First-principles data

formula & space group & functional & conventional cell volume [Å³] & number of formula units Z \\
\hline
LaGd$_5$IrSe$_2$ & Amm2 & GGA-PBEsol & 440.7 & 2 \\